| compound | space group | system | method | remark | highest optical phonon frequency at Γ [cm^-1] |
|---|---|---|---|---|---|
| NaHSO4·H2O | Cc | - | r²SCAN | without LO-TO splitting | 3611 |
| CaCuAl | I4/mmm | - | PET-OMat-S (machine-learned potential) | without LO-TO splitting | 304 |
| BaWAs3 | C2/m | at 4.5 GPa | GGA-PBEsol | without LO-TO splitting | 304 |
| AgCd2AlTe4 | I-42m | +3% biaxial strain in (001), no Poisson relaxation | HSE | without LO-TO splitting | 284 |